Calculated properties

formula	theory	work of separation [J/m²]	shortest distance across [Å]	contact potential [eV]
P4/mbm YB4(110) on P63/mmc Zr(10-10)	r2SCAN+rVV10	4.14	2.35	0.91